Simulation summary

r2SCAN+rVV10 run on InAlTe2 [I4/mcm] finished: cell volume = 484.6 Å³, number of formula units Z = 4
PBEsol0+SOC run on AlGa3SnSb2Te [Cm] finished: cell volume (16 atoms) = 458.1 Å³, volume per atom = 28.63 Å³
r²SCAN run on BiPTe [Pnma, no. 62] finished: cell volume (Z = 4) = 358.3 Å³
r²SCAN run on PtTl [P6_3/mmc, no. 194] finished: cell volume = 166.7 Å³, number of formula units Z = 4, volume per atom = 20.84 Å³
r2SCAN+rVV10 run on K2NiTe2 [Immm, no. 71] finished: cell volume (Z = 2) = 305.2 Å³
r²SCAN run on Cs2ThPbS4 [P2/m, no. 10] finished: cell volume = 258.6 Å³, number of atoms in the cell = 8
PET-OMat-S (machine-learned potential) run on InGa5B2Sb8 [R3m, no. 160] finished: cell volume (hexagonal axes) = 1332 Å³, number of atoms in the cell = 48
HSE run on L10 AuCu (remark: doubtful: it relaxed to a cell whose proportions differ from the given one's by over 8%) finished: cell volume (Z = 1) = 29.64 Å³
GGA-PBEsol run on La2AsTe [C2/m, no. 12] finished: cell volume = 244.6 Å³, number of formula units Z = 2
GGA-PBE run on Sr2TiRuO6 [I4/m] finished: cell volume = 246.0 Å³, number of atoms in the cell = 20
PET-MAD-S 1.6 (machine-learned potential) run on Rb2Te [P6_3/mmc, no. 194] finished: cell volume = 252.4 Å³, number of formula units Z = 2
DFT-LDA run on bcc K finished: cell volume = 124.9 Å³, number of atoms in the cell = 2